Li4PdHg2Cd (space group I4/mmm, #139) was studied in a learned potential, quasi-harmonic to first order, on a structure that the potential relaxed and DFT didn't, where its Grüneisen γ (300 K, ML potential) equals 2.23, its constant-volume temperature derivative of pressure at 300 K from a machine-learned force field equals 5.17 MPa/K, its linear thermal expansion coefficient along the a axis at 300 K from a machine-learning potential equals 47.6 10⁻⁶/K, its MLIP-predicted axial thermal expansion coefficient αb at 300 K equals 47.6 10⁻⁶/K and its thermal expansion coefficient along the c axis at 300 K from a machine-learned potential equals 20.7 10⁻⁶/K.